Computed values

Task: estimate the r²SCAN+U result for triclinic LiW$_6$CCl$_{18}$ in P1.
Answer: energy above the hull (EAH) 180 meV/atom and D$_{calc}$ 4.54 g/cm³

Q: What does r²SCAN+rVV10 give for monoclinic AgPH$_2$Se$_2$ in C2/m?
A: The energy above the hull (EAH) is 0.0 meV/atom, the cohesive energy is 2.90 eV/atom and the D$_{calc}$ is 4.46 g/cm³.

Q: What does r2SCAN give for tetragonal NaCe$_5$S$_8$ in I$\bar{4}$?
A: The energy above the hull (EAH) is 0.0 meV/atom, the cohesive energy is 5.51 eV/atom and the D$_{calc}$ is 5.02 g/cm³.

Q: What does r2SCAN give for SrCa4(PO4)3F in P63?
A: The energy above the hull (EAH) is 4 meV/atom, the cohesive energy is 5.89 eV/atom and the D$_{calc}$ is 3.43 g/cm³.

Q: What does r2SCAN give for orthorhombic Pb$_2$MnF$_{11}$ in Ibam?
A: The energy above the hull (EAH) is 165 meV/atom, the cohesive energy is 3.49 eV/atom, the D$_{calc}$ is 5.55 g/cm³ and the energy of formation including the spin-orbit interaction is -2.124 eV/atom.

Q: What does r²SCAN+rVV10 give for triclinic C$_{14}$H$_{14}$CoN$_2$O$_4$ in P$\bar{1}$?
A: The energy above the hull (EAH) is 165 meV/atom, the cohesive energy is 5.05 eV/atom and the D$_{calc}$ is 1.68 g/cm³.

Task: estimate the r²SCAN+rVV10 result for tetragonal BaSrS$_2$ in P4/nmm.
Answer: energy above the hull (EAH) 25 meV/atom, cohesive energy 5.03 eV/atom and D$_{calc}$ 3.99 g/cm³

Q: What does r²SCAN+U give for monoclinic Li$_4$CoSiO$_6$ in C2?
A: The energy above the hull (EAH) is 32 meV/atom and the D$_{calc}$ is 3.76 g/cm³.

Q: What does r²SCAN+rVV10 give for orthorhombic MnSn$_2$S$_3$ in Pnma?
A: The energy above the hull (EAH) is 105 meV/atom, the cohesive energy is 3.88 eV/atom, the D$_{calc}$ is 4.48 g/cm³ and the energy of formation including the spin-orbit interaction is -0.603 eV/atom.

Task: estimate the r2SCAN result for hexagonal Ga$_3$O$_3$N in P$\bar{6}$.
Answer: energy above the hull (EAH) 72 meV/atom, cohesive energy 4.72 eV/atom and D$_{calc}$ 4.98 g/cm³

Q: What does r²SCAN+rVV10 give for tetragonal NaLiIn$_2$Te$_4$ in I$\bar{4}$?
A: The energy above the hull (EAH) is 25 meV/atom, the cohesive energy is 2.97 eV/atom, the D$_{calc}$ is 4.53 g/cm³ and the energy of formation including the spin-orbit interaction is -0.709 eV/atom.

Q: What does r²SCAN+U give for monoclinic Na$_2$UNpO$_6$ in P2$_1$/c?
A: The energy above the hull (EAH) is 55 meV/atom and the D$_{calc}$ is 7.29 g/cm³.